DFT results

1. RaLuAgS3 (C2/m): DFT (r2SCAN) unit cell volume (24 atoms) 599.8 Å³
2. Y3Os4Fe4C6 (Fmmm): DFT (PBE) unit cell volume 826.9 Å³, number of atoms in the cell 68
3. KAg(NO3)2 (silver potassium nitrate) (R3): r²SCANh conventional cell volume (hexagonal axes, 30 atoms) 416.4 Å³
4. FePtNi10 (C2/m): hybrid DFT (HSE06) unit cell volume 282.1 Å³, number of formula units Z 2
5. BSF (R3m): DFT-LDA unit cell volume (hexagonal axes, Z = 3) 115.3 Å³, volume per atom 12.81 Å³
6. LaDyO3 (lanthanum dysprosium oxide) (Pnma): DFT (PBEsol) unit cell volume (20 atoms) 299.6 Å³, volume per atom 14.98 Å³
7. Sn2PbS3 (P-3m1): DFT (PBEsol) unit cell volume 145.6 Å³, number of formula units Z 1, volume per atom 24.27 Å³
8. Pb2CdS2Se (C2/m): DFT (r2SCAN) unit cell volume 612.5 Å³, number of formula units Z 4, volume per atom 25.52 Å³
9. Y3Ag2In (P4/mmm): DFT (PBEsol) cell volume V (6 atoms) 143.1 Å³
10. Ca2SiS4 (calcium thiosilicate) (P2_1/m): PET-OMat-S (machine-learned potential) unit cell volume 317.7 Å³, number of formula units Z 2
11. PbPtF6 (R-3m): DFT (PBE) unit-cell volume (hexagonal axes, 24 atoms) 349.3 Å³, volume per atom 14.55 Å³
12. Mg2RhAu4 (I4/mmm): TM unit cell volume 248.4 Å³, number of formula units Z 2
13. kotoite (trimagnesium diborate): DFT (r2SCAN) conventional cell volume (22 atoms) 203.9 Å³
14. IrPdNi2Si4 (Pm): DFT (PBEsol) volume of the unit cell 105.5 Å³, number of formula units Z 1
15. Fe2PtPd2Ni3 (Pmm2): DFT (r2SCAN) conventional cell volume (Z = 1) 102.3 Å³
16. SiGe2S6 (Fdd2): DFT (r2SCAN) (remark: doubtful: two programs disagree under PBEsol) volume of the conventional unit cell (72 atoms) 1977 Å³
17. MgCdHg2Te4 (I-4m2): DFT (PBEsol) conventional cell volume 432.9 Å³, number of formula units Z 2
18. Nb2O3 (diniobium trioxide) (R-3c): DFT (PBEsol) unit cell volume (hexagonal axes) 341.7 Å³, number of formula units Z 6
19. CsLuCl2Br2 (R3m): MACE-MPA-0 (machine-learned potential) unit cell volume (hexagonal axes) 615.0 Å³, number of atoms in the cell 18, volume per atom 34.17 Å³
20. Rb2NaBiSe4 (I-42m): r²SCAN+rVV10 unit cell volume (Z = 2) 505.9 Å³
21. Rb2Au3Pb (Pmma): DFT (r2SCAN) volume of the unit cell (Z = 2) 361.0 Å³, volume per atom 30.08 Å³
22. YCoBN (P4/nmm): DFT (PBE) volume of the unit cell (8 atoms) 90.72 Å³
23. TiTaVC2 (R3m): PET-OMAD-S (machine-learned potential) volume of the unit cell (hexagonal axes) 170.4 Å³, number of formula units Z 3
24. L1₂-ordered AgPt3: DFT (PBE) unit cell volume 63.68 Å³, number of formula units Z 1